When quartz (SiO2) (No. 152) is calculated with GGA-PBE, the volume of the conventional unit cell (9 atoms) is 120.7 Å³ and the volume per atom is 13.41 Å³.

We ran MACE-MPA-0 (machine-learned potential) on Co2Pt2Al (C2/m) and found that its volume of the conventional unit cell is 135.4 Å³ and its number of atoms in the cell is 10.

We ran MACE-MPA-0 (machine-learned potential) on BiAlS2 (No. 15) and found that its volume of the conventional unit cell (16 atoms) is 357.5 Å³.

We ran r²SCAN on CsBa4Nb3O12 (R-3m) and found that its volume of the conventional unit cell (hexagonal axes) is 2204 Å³ and its number of atoms in the cell is 120.

When Ni2NbCd (No. 123) is calculated with BEEF-vdW, the volume of the conventional unit cell is 60.44 Å³, the number of atoms in the cell is 4 and the volume per atom is 15.11 Å³.

We ran GGA-PBE on Fe3Cr2O7F7 (Cm) and found that its volume of the conventional unit cell (Z = 2) is 818.5 Å³.

We ran PET-OMat-S (machine-learned potential) on CrCu3 (I4/mmm) and found that its volume of the conventional unit cell (Z = 2) is 100.9 Å³.

We ran PET-MAD-S 1.6 (machine-learned potential) on BiPtSe (No. 31) and found that its volume of the conventional unit cell is 144.2 Å³ and its number of atoms in the cell is 6.

We ran r²SCAN on Be4LiP3 (No. 166) and found that its volume of the conventional unit cell (hexagonal axes, Z = 3) is 320.2 Å³ and its volume per atom is 13.34 Å³.

When Pd3GeSe5 (No. 146) is calculated with r²SCAN, the volume of the conventional unit cell (hexagonal axes) is 544.2 Å³ and the number of atoms in the cell is 27.

When Ag4Au5Pd (No. 65) is calculated with HSE, the volume of the conventional unit cell is 345.1 Å³ and the number of atoms in the cell is 20.

When ZrMo8O26 (P-1) is calculated with rev-vdW-DF2, the volume of the conventional unit cell is 500.9 Å³ and the number of formula units Z is 1.

When GaAl3Cd4As4O4 (No. 1) is calculated with HSE, the volume of the conventional unit cell is 303.8 Å³ and the number of atoms in the cell is 16.

When RbCsBrI (No. 139) is calculated with revPBE, the volume of the conventional unit cell (16 atoms) is 774.9 Å³ and the volume per atom is 48.43 Å³.

We ran GGA-PBEsol on In2Ga3P2As3 (Imm2) and found that its volume of the conventional unit cell is 474.0 Å³, its number of formula units Z is 2 and its volume per atom is 23.70 Å³.

When Hf7Ga2O6 (C2/m) is calculated with PET-OMat-S (machine-learned potential), the volume of the conventional unit cell (Z = 2) is 427.4 Å³ and the volume per atom is 14.25 Å³.

We ran GGA-PBEsol on Gd2Co2Pb5Si (Amm2) and found that its volume of the conventional unit cell is 465.8 Å³, its number of atoms in the cell is 20 and its volume per atom is 23.29 Å³.

We ran r2SCAN+rVV10 on Sn2Te3 (No. 166) and found that its volume of the conventional unit cell (hexagonal axes, Z = 3) is 478.2 Å³ and its volume per atom is 31.88 Å³.

We ran r²SCAN on Ni9ScSr2 (No. 166) and found that its volume of the conventional unit cell (hexagonal axes) is 522.0 Å³ and its number of atoms in the cell is 36.

We ran HSE on rhombohedral NiMnLa2O6 (No. 148) and found that its volume of the conventional unit cell (hexagonal axes, Z = 3) is 345.7 Å³.

We ran MS-PBEl on AlIn3As4 (No. 38) and found that its volume of the conventional unit cell is 439.0 Å³ and its number of formula units Z is 2.

We ran MACE-MPA-0 (machine-learned potential) on SnZrSr2O6 (No. 123) and found that its volume of the conventional unit cell is 143.2 Å³, its number of formula units Z is 1 and its volume per atom is 14.32 Å³.

When SnGeTe2 (No. 160) is calculated with r2SCAN+rVV10, the volume of the conventional unit cell (hexagonal axes, 12 atoms) is 374.5 Å³ and the volume per atom is 31.21 Å³.

We ran r2SCAN+rVV10 on TaAuPtNi (I-4m2) and found that its volume of the conventional unit cell (8 atoms) is 118.1 Å³ and its volume per atom is 14.77 Å³.

We ran revPBE on B1 KI and found that its volume of the conventional unit cell is 404.0 Å³ and its number of atoms in the cell is 8.

We ran r²SCAN on InAl5Sb6 (No. 157) and found that its volume of the conventional unit cell is 363.7 Å³, its number of formula units Z is 1 and its volume per atom is 30.31 Å³.

When Zn4CaBa3Ge4 (No. 12) is calculated with HISS, the volume of the conventional unit cell is 631.9 Å³ and the number of atoms in the cell is 24.

When sulvanite-type VCu3Se4 is calculated with r²SCAN, the volume of the conventional unit cell (8 atoms) is 173.9 Å³.

When Ga2SiS (P-4m2) is calculated with r2SCAN+rVV10, the volume of the conventional unit cell (4 atoms) is 85.68 Å³ and the volume per atom is 21.42 Å³.

We ran r²SCAN on Al3Ru2Ni (No. 164) and found that its volume of the conventional unit cell is 76.33 Å³ and its number of formula units Z is 1.

We ran TPSS on cubic BaCl2 and found that its volume of the conventional unit cell (12 atoms) is 397.5 Å³.

We ran r2SCAN+rVV10 on Ca2BrCl3 (Pn-3m) and found that its volume of the conventional unit cell is 311.4 Å³ and its number of atoms in the cell is 12.